Task: estimate the r²SCAN+rVV10 with HSE06 band edges result for Mg on In's site in SrIn2S4 in Fddd (site 32h at 0.09 0 0.95) (remark: further charges may be stable).
Answer: emission FWHM at 300 K for electron capture in charge state 0 0.49 eV

Q: What does r2SCAN give for Mg2AuBi in P4/mmm?
A: The unscreened Drude plasma frequency ħω_p is 8.15 eV, the lowest principal unscreened plasma frequency is 7.10 eV, the ħω of the lowest plasmon is 12.18 eV, the Q_LSP (−ε′/ε″) at 633 nm is 1.9, the total solar absorptance of an opaque surface is 19 % and the daylight transmission at 10 nm thickness is 31 %.

Q: What does the study of doping limits (r²SCAN, against HSE06's band edges) give for Na15Sc7Ir8O30 in C2/m?
A: The p-type doping limit relative to the valence band maximum is -0.52 eV and the n-type doping limit below the conduction band minimum is 3.04 eV.

Q: What does r2SCAN give for Sr2Au4Zn3Al in P-4m2?
A: The C11 is 112 GPa, the C12 is 43.8 GPa, the C13 is 70.6 GPa, the C33 is 94.2 GPa, the C44 is 24.6 GPa and the C66 is 8.5 GPa.

Q: What does r²SCAN+rVV10 give for Pmn21 AgCd2GaS4(010) on Pmn21 Ag3PSe4(010)?
A: The interface separation energy is 0.69 J/m², the shortest interfacial contact distance is 2.50 Å and the interface dipole potential step ΔV is 0.34 eV.

Task: estimate the r2SCAN result for β-Al2TiO5 in Cmcm.
Answer: maximum polar-mode LO frequency ωLO 957 cm^-1

Q: What does r2SCAN give for Y3BO6 in Cmc21?
A: The average net Bader charge per Y atom is 2.22 e, the average net Bader charge per B atom is 2.40 e and the average net Bader charge per O atom is -1.51 e.

Q: What does r2SCAN give for Li3Al3SiO8 in R-3m?
A: The CBM effective mass is 0.48 mₑ.

Task: estimate the Boltzmann equation in r²SCAN result for wolframite-type ScNbO4.
Answer: off-diagonal share of the lattice thermal conductivity at 300 K from r2SCAN Boltzmann transport 6.05 %, highest-to-lowest directional ratio of lattice thermal conductivity κl at 300 K obtained by solving the BTE with r2SCAN force constants 1.83, lattice contribution to the thermal conductivity along the least conducting axis at 300 K, calculated by solving the BTE with the r²SCAN functional 5.70 W m⁻¹ K⁻¹, average relative linewidth ⟨Γ/ω⟩ at 300 K from the r2SCAN phonon Boltzmann equation 1.86 % and r2SCAN direction-averaged lattice thermal conductivity κL at 300 K 8.32 W m⁻¹ K⁻¹

Q: What does r2SCAN give for YCo2Ga5 in Immm?
A: The Vzz(Y) is 7.29 ×10²¹ V/m², the Y-site field-gradient asymmetry parameter is 0.17, the Vzz(Co) is 1.17 ×10²¹ V/m², the Co-site field-gradient asymmetry parameter is 0.11, the Co quadrupolar coupling magnitude is 11.8 MHz and the position of the highest-frequency peak in the cobalt NQR spectrum is 2.53 MHz.

Task: estimate the HSE06 result for gamma-chlorpropamide (C10H13ClN2O3S).
Answer: theoretical E_gap 4.77 eV

Q: What does PBEsol give for the point defect v_{Gd}^× in KGdPdO3 in C2/m (36-atom cell) (remark: doubtful: the run may have ended in a false, metastable or unconverged electronic or spin state)?
A: The theoretical width of the largest electronic gap close to EF is 0.568 eV.

Q: What does PET-OMat-S (machine-learned potential) give for TaNbCo6 in Fm-3m?
A: The lowest zone-centre optic mode frequency (negative when imaginary) is 91.47 cm^-1.

Task: estimate the PBEsol result for MgHg2Te3 in P-3m1 (remark: without LO-TO splitting).
Answer: highest Γ-point phonon frequency 189 cm^-1

Q: What does r2SCAN give for Cu3Ag3Zn2 in Amm2?
A: The avg. Bader vol. (Cu) is 13.2 Å3, the avg. Bader vol. (Ag) is 16.4 Å3 and the avg. Bader vol. (Zn) is 12.8 Å3.

Task: estimate the r2SCAN result for VMo2Si in Ama2.
Answer: C11 479 GPa, C12 136 GPa, C13 136 GPa, C22 434 GPa, C23 173 GPa and C33 435 GPa